DFT results

compound, space group, functional, result
cubic Al3Cu, Pm-3m, PET-OMat-S (machine-learned potential), volume of the unit cell 60.15 Å³; number of atoms in the cell 4
ZnHgCl4, P-4m2, PET-OMat-S+D3(BJ) (machine-learned potential), conventional cell volume 158.8 Å³; number of formula units Z 1
trigonal IrTh2Cl2, P-3m1, r2SCAN+rVV10, cell volume V 140.6 Å³; number of formula units Z 1
monoclinic PtZrSSe3, Pm, DFT-LDA, unit cell volume 123.2 Å³; number of formula units Z 1
tetragonal Sc2YN3, I4/mmm, BLYP, unit cell volume (12 atoms) 156.8 Å³
Ru4Co2CuNiAl4, C2/m, DFT (PBE), conventional cell volume 306.5 Å³; number of formula units Z 2; volume per atom 12.77 Å³
orthorhombic WTaCN, Pmm2, MACE-MPA-0 (machine-learned potential), cell volume V 42.27 Å³; number of atoms in the cell 4
tetragonal Au4W, I4/m, EAM (force field), volume of the unit cell 173.7 Å³; number of atoms in the cell 10
CrPt2In, P4/mmm, DFT (PBEsol), unit-cell volume 63.38 Å³; number of formula units Z 1; volume per atom 15.84 Å³
ZrGeTe4, Cmc21, PET-OMat-S+D3(BJ) (machine-learned potential), cell volume V 677.5 Å³; number of formula units Z 4
trigonal AlGaAs2, P3m1, DFT (PBE), volume of the conventional unit cell (8 atoms) 189.1 Å³; volume per atom 23.64 Å³
monoclinic WZnPb2O6, Cm, r2SCAN+rVV10, unit cell volume 264.0 Å³; number of atoms in the cell 20
In2SbAs, R3m, DFT (PBEsol), cell volume (hexagonal axes) 753.5 Å³; number of formula units Z 6
monoclinic CsBr2, C2/m, DFT-LDA, volume of the unit cell (Z = 4) 466.7 Å³; volume per atom 38.90 Å³
hexagonal TaTi2C2, P63mc, r2SCAN meta-GGA, volume of the unit cell (Z = 2) 121.9 Å³; volume per atom 12.19 Å³
trigonal SnGe, P3m1, DFT (PBE), volume of the conventional unit cell 180.6 Å³; number of formula units Z 3